Compound  Space group  Method  Largest shear thickness coupling k2 [%]  Largest clamped film e31f [C/m²]  Largest harvesting figure [GPa]
monoclinic C3H4KN7O  P21  r2SCAN+rVV10 and r2SCAN  1.8  0.35  2.9
monoclinic Ag5AuF4  Cm  DFT (r2SCAN)  0.9  0.23  0.57
irarsite (AsIrS)  P213  DFT (r2SCAN)  0.0  0.10  0.06
Cu3P11  Cm  DFT (r2SCAN)  0.5  0.17  0.28